DFT results

Crystal, Symmetry, Theory, Remark, Result
Cu2TiSc, "P4/mmm, No. 123", r²SCAN, -, volume of the conventional unit cell 62.68 Å³; number of formula units Z 1; volume per atom 15.67 Å³
FeCu2Br4, "I-42m, No. 121", LDA, -, volume of the unit cell (14 atoms) 309.2 Å³
HfTaC2, "P-6m2, No. 187", PET-OMat-S (machine-learned potential), -, cell volume 55.60 Å³; number of atoms in the cell 4; volume per atom 13.90 Å³
MgRh3In2, P-3m1, PET-OMat-S (machine-learned potential), -, unit-cell volume (Z = 1) 98.07 Å³
CaO, P63/mmc, GGA-PBEsol, -, volume of the unit cell (4 atoms) 54.04 Å³
In, R-3m, PET-MAD-S 1.6 (machine-learned potential), doubtful: it relaxed to a cell whose proportions differ from the given one's by over 8%, cell volume (hexagonal axes) 77.98 Å³; number of atoms in the cell 3
Tl3Eu, "Pm-3m, No. 221", r²SCAN, -, cell volume V (Z = 1) 113.5 Å³; volume per atom 28.37 Å³
ZrSiO4, "R-3m, No. 166", rigid-ion Morse (force field), -, unit cell volume (hexagonal axes) 859.5 Å³; number of formula units Z 6; volume per atom 23.87 Å³
Bi2NiRu, "P-3m1, No. 164", GGA-PBE, -, cell volume 82.41 Å³; number of formula units Z 1
Al2ZnPt, "P-3m1, No. 164", PET-OMAD-S (machine-learned potential), -, conventional cell volume 69.98 Å³; number of formula units Z 1
Na4TaO4Cl, P-1, GGA-PBE, -, unit cell volume (Z = 2) 299.4 Å³; volume per atom 14.97 Å³
calcite-type NiCO3, -, BEEF-vdW, -, "cell volume V (hexagonal axes, Z = 6) 283.5 Å³"
CdNa2SiSe2S2, "C2, No. 5", LDA, -, unit-cell volume 333.5 Å³; number of atoms in the cell 16
Ta3TiBa4O12, "Im-3m, No. 229", r²SCAN, -, volume of the conventional unit cell 542.4 Å³; number of formula units Z 2
CuKCsAs, "P21/m, No. 11", r2SCAN+rVV10, -, unit cell volume 240.5 Å³; number of formula units Z 2
AlTlF6, "R-3, No. 148", vdW-DF-cx, -, "volume of the unit cell (hexagonal axes, Z = 3) 300.6 Å³"